First-principles data

Within EAM (force field), monoclinic CuPtCo2 (space group Cm, no. 8) is found to have a cell volume (8 atoms) of 95.00 Å³.
rhombohedral Ga5In2P3Sb4 (space group R3m, no. 160) was studied in r2SCAN meta-GGA, where its cell volume (hexagonal axes, 42 atoms) equals 1120 Å³ and its volume per atom equals 26.67 Å³.
Within r2SCAN+rVV10, triclinic C14H14N4O2 (space group P-1, no. 2) is found to have a cell volume (68 atoms) of 603.8 Å³.
Within PET-OMat-S (machine-learned potential), ThCr2Si2-type Co2LaP2 is found to have a cell volume (10 atoms) of 159.5 Å³ and a volume per atom of 15.95 Å³.
hexagonal aluminum monotelluride (space group P63/mmc, no. 194) was studied in r2SCAN+rVV10, where its cell volume (8 atoms) equals 250.8 Å³.
hexagonal Ba3CoC3N3 (space group P63/m, no. 176) was studied in r2SCAN meta-GGA, where its cell volume (20 atoms) equals 411.4 Å³.
orthorhombic AlIn2BSb4 (space group Amm2, no. 38) was studied in r2SCAN meta-GGA, where its cell volume (16 atoms) equals 466.3 Å³.
Within r2SCAN meta-GGA, orthorhombic silver iron sulfide (space group Pna21, no. 33) is found to have a cell volume of 333.6 Å³, a number of formula units Z of 4 and a volume per atom of 20.85 Å³.
Within r2SCAN meta-GGA, BaAuAs2 (space group Cmcm) is found to have a cell volume of 402.3 Å³ and a number of atoms in the cell of 16.
triclinic Al8Fe3Mg9Si12O48 (space group P1, no. 1) was studied in r2SCAN+U, where its cell volume (Z = 1) equals 754.4 Å³.
Within r2SCAN meta-GGA, cubic ZnLa2Si (space group Fm-3m, no. 225) is found to have a cell volume of 412.6 Å³, a number of formula units Z of 4 and a volume per atom of 25.79 Å³.
β-germanium diselenide (space group P21/c, no. 14) was studied in HSE06+D3, where its cell volume equals 1330 Å³, its number of formula units Z equals 16 and its volume per atom equals 27.70 Å³.